DFT results

Within r²SCAN, cesium molybdenyl iodate (Pna2_1) is found to have a ν of the strongest IR band of 597 cm⁻¹, an intensity of the strongest IR band of 1909 km/mol, a sum of IR intensities of 8023 km/mol and a maximum polar-mode LO frequency ω_LO of 969 cm⁻¹.

Within r2SCAN+U, magnesium nickel platinum oxide (MgNiPt2O6) (Cmmm) is found to have a ν of the strongest IR band of 624 cm⁻¹, an intensity of the strongest IR band of 1216 km/mol, a sum of IR intensities of 4151 km/mol and a maximum polar-mode LO frequency ω_LO of 757 cm⁻¹.

rubidium guanidinate (Pnma) was studied in r2SCAN+rVV10 and r2SCAN, where its ν of the strongest IR band equals 3336 cm⁻¹, its intensity of the strongest IR band equals 1360 km/mol, its sum of IR intensities equals 5262 km/mol and its maximum polar-mode LO frequency ω_LO equals 3463 cm⁻¹.

Within r²SCAN, barium indium oxide (BaIn2O4) (P2_1/m) is found to have a ν of the strongest IR band of 338 cm⁻¹, an intensity of the strongest IR band of 1249 km/mol, a sum of IR intensities of 4511 km/mol and a maximum polar-mode LO frequency ω_LO of 550 cm⁻¹.

holmium oxyfluoride (R-3m) was studied in r²SCAN, where its ν of the strongest IR band equals 222 cm⁻¹, its intensity of the strongest IR band equals 543 km/mol, its sum of IR intensities equals 1498 km/mol and its maximum polar-mode LO frequency ω_LO equals 588 cm⁻¹.

aluminum thiophosphate (I222) was studied in r2SCAN+rVV10 and r2SCAN, where its ν of the strongest IR band equals 446 cm⁻¹, its intensity of the strongest IR band equals 1477 km/mol, its sum of IR intensities equals 2070 km/mol and its maximum polar-mode LO frequency ω_LO equals 600 cm⁻¹.

yttrium palladium bromide (Y6PdBr10) (P-1) was studied in r2SCAN+rVV10 and r2SCAN, where its ν of the strongest IR band equals 151 cm⁻¹, its intensity of the strongest IR band equals 414 km/mol, its sum of IR intensities equals 2831 km/mol and its maximum polar-mode LO frequency ω_LO equals 234 cm⁻¹.

Within r²SCAN, barium scandium oxide (Ba2Sc2O5) (P4/mmm) is found to have a ν of the strongest IR band of 286 cm⁻¹, an intensity of the strongest IR band of 4258 km/mol, a sum of IR intensities of 8799 km/mol and a maximum polar-mode LO frequency ω_LO of 800 cm⁻¹.

sodium chromium chloride (Na2CrCl4) (P2_1/c) was studied in r2SCAN+U and HSE06, where its ν of the strongest IR band equals 276 cm⁻¹, its intensity of the strongest IR band equals 178 km/mol, its sum of IR intensities equals 937 km/mol and its maximum polar-mode LO frequency ω_LO equals 338 cm⁻¹.

scandium titanium oxide (Sc3TiO6) (P-1) was studied in PBEsol+U, where its ν of the strongest IR band equals 383 cm⁻¹, its intensity of the strongest IR band equals 1570 km/mol, its sum of IR intensities equals 10476 km/mol and its maximum polar-mode LO frequency ω_LO equals 721 cm⁻¹.

C2H4CuN8O2 (P-1) was studied in r2SCAN+rVV10 and HSE06, where its ν of the strongest IR band equals 3323 cm⁻¹, its intensity of the strongest IR band equals 3055 km/mol, its sum of IR intensities equals 13057 km/mol and its maximum polar-mode LO frequency ω_LO equals 3378 cm⁻¹.

Pb2Bi2Se5 (P-3m1) was studied in r2SCAN+rVV10 and r2SCAN, where its ν of the strongest IR band equals 65 cm⁻¹, its intensity of the strongest IR band equals 3622 km/mol, its sum of IR intensities equals 4637 km/mol and its maximum polar-mode LO frequency ω_LO equals 172 cm⁻¹.

Ag2HgSiTe2Se2 (C2) was studied in r2SCAN+rVV10 and r2SCAN, where its ν of the strongest IR band equals 355 cm⁻¹, its intensity of the strongest IR band equals 386 km/mol, its sum of IR intensities equals 1490 km/mol and its maximum polar-mode LO frequency ω_LO equals 424 cm⁻¹.

Within r2SCAN+U and HSE06, NaBaCe2(CO3)4F (P63/mmc) is found to have a ν of the strongest IR band of 1413 cm⁻¹, an intensity of the strongest IR band of 8570 km/mol, a sum of IR intensities of 15542 km/mol and a maximum polar-mode LO frequency ω_LO of 1564 cm⁻¹.

Within r²SCAN, Na3Y(BO3)2 (P2_1/c) is found to have a ν of the strongest IR band of 1213 cm⁻¹, an intensity of the strongest IR band of 1616 km/mol, a sum of IR intensities of 7492 km/mol and a maximum polar-mode LO frequency ω_LO of 1420 cm⁻¹.

strontium gold oxide (SrAu2O4) (I4_1/a) was studied in r²SCAN, where its ν of the strongest IR band equals 608 cm⁻¹, its intensity of the strongest IR band equals 1111 km/mol, its sum of IR intensities equals 2880 km/mol and its maximum polar-mode LO frequency ω_LO equals 674 cm⁻¹.